First-principles data

According to AM05, K4InBrCl4 (space group Cm) has a harmonic mean of the directional hole effective masses of 0.954 m_0.